Simulation summary

crystal, symmetry, theory, remark, result
monoclinic argentic oxide, -, DFT (PBE), -, magnetic moment per formula unit 0.00 μB
RhSi3Th, "I4mm, #107", r2SCAN meta-GGA, -, net magnetic moment 0.00 μB per formula unit
S4TiV, "P2/m, #10", r2SCAN meta-GGA, another spin order may be lower, net moment 1.05 μB/formula unit
MnRh2NiAl4, Cmmm, PW91, another spin order may be lower, total magnetic moment per formula unit 0.92 μB
Co4RhTa, "F-43m, #216", HSE06 hybrid DFT, -, total spin moment 7.61 μB/formula unit
Pt3Ge, R-3, r2SCAN meta-GGA, -, magnetic moment 0.00 μB/formula unit
N2SrTi, "P4/nmm, #129", r2SCAN+rVV10, -, magnetic moment 0.00 μB/formula unit
Cs4FeO5Sb, "Cm, #8", PBE+U, another spin order may be lower, net magnetic moment per formula unit 5.00 μB